Computed values

## MgCd7Te8 (F-43m), point defect F_Te, site 16e at 0.12 0.12 0.12
r2SCAN+rVV10 with HSE06 band edges results
ZPL energy for electron capture by the 0 charge state: 0.95 eV
lattice relaxation energy for electron capture by the 0 charge state: 0.76 eV
average phonon energy ⟨ħω⟩ for electron trapping at a defect of charge 0: 10 meV
lower bound on the Huang–Rhys factor S for electron capture in charge state 0: 76.4
classical energy barrier to non-radiative electron capture by the defect in charge state 0: 0.01 eV